Sr4CaZn (P4/mmm) / r²SCAN / E_coh: 1.83 eV per atom / density: 2.84 g/cm³
Zn2NpI8 (C2/m) / r2SCAN+rVV10 / E_coh: 2.63 eV per atom / density: 5.26 g/cm³ / SOC-corrected formation energy: -0.806 eV per atom
Pb2AlUS6 (P2_1/c) / r²SCAN / E_coh: 4.33 eV per atom / density: 6.30 g/cm³ / SOC-corrected formation energy: -1.042 eV per atom
BaLaO (P4/nmm) / r2SCAN+rVV10 / E_coh: 5.14 eV per atom / density: 4.21 g/cm³
ordered Ba0.25Sr0.5Ca0.25 (Pmm2) / r²SCAN / E_coh: 1.90 eV per atom / density: 2.65 g/cm³
VNi3Pd12 (P4/mmm) / r²SCAN / E_coh: 4.29 eV per atom / density: 11.03 g/cm³